Zn2CaSr2 in P4/mbm, no. 127 by r2SCAN meta-GGA -> B0 25 GPa
Ta4BN in I-4m2, no. 119 by GGA-PBEsol -> B0 220 GPa
PdSrF6 in R-3, no. 148 by GGA-PBEsol -> B0 11 GPa
MoBaSbO6 in P312, no. 149 by r²SCAN+U -> B0 91 GPa
YAgW2O8 in P-1 by r2SCAN meta-GGA -> B0 92 GPa
InAu2Gd2 in P4/mbm, no. 127 by GGA-PBEsol -> B0 86 GPa
Pd2Ca2Ge in C2/c, no. 15 by r2SCAN meta-GGA -> B0 68 GPa
K4Tl2PbHg8CdS16 in F222 by r2SCAN meta-GGA -> B0 21 GPa
Al3Fe4Si in P4/mmm, no. 123 by r2SCAN meta-GGA -> B0 166 GPa
LaH2Cl in R-3m, no. 166 by PET-OMAD-S+D3(BJ) (machine-learned potential) -> B0 47 GPa
NbGeSb in P4/nmm, no. 129 by r2SCAN meta-GGA -> B0 132 GPa
Y2Ni5Zn12 in R-3m by r2SCAN meta-GGA -> B0 114 GPa